| Formula | Symmetry | Theory | Remark | Result |
|---|---|---|---|---|
| Cu1 O5 Te1 Ti1 | P-1 | r²SCAN+rVV10 | - | magnetic moment 0.00 μB per formula unit |
| TaS3 | P21/m | r²SCAN+rVV10 | - | magnetic moment 0.00 μB per formula unit |
| CaAl₅P₃ (calcium aluminum phosphide) | P2₁/m | r2SCAN | - | magnetic moment 0.00 μB/formula unit |
| Pt2Pd3Ni3 | Pmmm | LDA | another spin order may be lower | total magnetic moment 3.33 μB per formula unit |
| MnSb2O4 | P42/mbc | r²SCAN+U | - | net moment 0.00 μB/formula unit |
| CaMn₂Fe₁₄O₂₄ (calcium manganese iron oxide) | C2/m | r²SCAN+U | - | magnetic moment 40.00 μB/formula unit |
| Cr3Si-type Nb₃Pt | - | r2SCAN | - | total magnetic moment per formula unit 0.00 μB |
| FeIrP | Amm2 | TPSS | another spin order may be lower | total spin moment per formula unit 2.08 μB |
| Ca1 H4 O2 Y2 | Imm2 | r2SCAN | - | M_tot 0.00 μB per formula unit |
| Cs₂PuBr₆ (cesium plutonium bromide) | P-3m1 | HSE06 | another spin order may be lower | total spin moment 4.00 μB per formula unit |
| CoCu7 | Fmmm | r2SCAN | - | net magnetic moment 0.00 μB/formula unit |
| RbBaPuO4 | I4mm | r2SCAN | - | magnetic moment 0.00 μB per formula unit |
| intermetallic TiTaMoCo | Imm2 | r²SCAN+rVV10 | another spin order may be lower | magnetic moment 1.36 μB/formula unit |
| erbium aluminate | Pnma | HSE06 | 4f moments left out | total magnetic moment per formula unit 0.00 μB |
| TaW2Al8 | C2/m | r2SCAN | - | total magnetic moment 0.00 μB/formula unit |
| Ba₆Si (barium silicide) | P-1 | r2SCAN | - | total spin moment 0.44 μB/formula unit |